Simulation summary

With r²SCAN, we obtain for FrTa(AsO4)2 (space group C2/m, No. 12) a b-axis hole effective mass of 3.2 m_0, a mh at 12° to the (001) plane normal of 7.3 m_0 and a hole effective mass mh* at 12° from [100] of 11 m_0. With r²SCAN, we obtain for RhCo6Al (space group P-6m2) a formation enthalpy of -0.1 eV atom⁻¹.